First-principles data

Task: estimate the r2SCAN meta-GGA result for the (100) surface of Pd5S2 (C2/c) (ending in half a plane of Pd over Pd and S).
Answer: perpendicular relaxation of the outermost palladium atoms away from the slab's central plane -0.75 Å

Task: estimate the r2SCAN meta-GGA result for the (11-22) facet of SrRuTaO6 (P312) (terminated by O over SrRuTaO4).
Answer: perpendicular relaxation of the outermost oxygen atoms away from the slab's central plane 0.33 Å

Q: What does r²SCAN+U give for the (01-12) facet of CrWF6 (R-3) (terminated by F over 2 F)?
A: The perpendicular relaxation of the outermost fluorine atoms away from the slab's central plane is -0.16 Å.

Q: What does r2SCAN meta-GGA give for the (210) facet of ordered In0.25Al0.75As (P-43m) (terminated by half a layer of InAl over As)?
A: The perpendicular relaxation of the outermost aluminum atoms away from the slab's central plane is -1.26 Å and the perpendicular relaxation of the outermost indium atoms away from the slab's central plane is -0.54 Å.